Mg<sub>3</sub>N<sub>2</sub> [R-3c, no. 167] was studied in PET-MAD-S 1.6+D3(BJ) (machine-learned potential), where its cell volume V (hexagonal axes) equals 353.4 Å³, its number of atoms in the cell equals 30 and its volume per atom equals 11.78 Å³.

Al<sub>3</sub>Co<sub>2</sub>Ta [P4/mmm, no. 123] was studied in DFT (r2SCAN), where its unit-cell volume (Z = 1) equals 77.86 Å³.

ZrHf<sub>2</sub>N [Immm, no. 71] was studied in DFT (LDA), where its unit cell volume equals 134.1 Å³, its number of atoms in the cell equals 8 and its volume per atom equals 16.76 Å³.

Within PET-OMat-S (machine-learned potential), YB2C2 [P4/mbm] is found to have a unit cell volume (10 atoms) of 102.3 Å³ and a volume per atom of 10.23 Å³.

Co<sub>2</sub>TaB<sub>2</sub> [I4/mmm, no. 139] was studied in DFT (r2SCAN), where its volume of the unit cell (10 atoms) equals 94.70 Å³.

Within DFT-PBEsol, rock salt CeN is found to have a unit cell volume (8 atoms) of 124.2 Å³ and a volume per atom of 15.52 Å³.

Within DFT (r2SCAN), Pd<sub>2</sub>Ni<sub>6</sub>LaCaB<sub>2</sub> [P6/mmm, no. 191] is found to have a volume of the conventional unit cell (Z = 1) of 161.6 Å³.

Within hybrid DFT (HSE06), rhombohedral perovskite CsGeI<sub>3</sub> is found to have a unit-cell volume (hexagonal axes) of 674.9 Å³ and a number of atoms in the cell of 15.

Within DFT (r2SCAN), Ga<sub>2</sub>PtNiZr<sub>8</sub> [P422, no. 89] is found to have a cell volume V of 238.8 Å³ and a number of formula units Z of 1.

AlSc<sub>3</sub>N<sub>4</sub> [P2<sub>1</sub>/m, no. 11] was studied in DFT (r2SCAN), where its unit cell volume equals 171.0 Å³ and its number of formula units Z equals 2.

Within hybrid DFT (HSE06), ordered PbS<sub>0.25</sub>Se<sub>0.75</sub> [C2/m, no. 12] is found to have a cell volume V of 458.5 Å³ and a number of atoms in the cell of 16.

VHf<sub>2</sub>S<sub>4</sub> [C2/m, no. 12] was studied in DFT (r2SCAN), where its conventional cell volume (14 atoms) equals 261.0 Å³.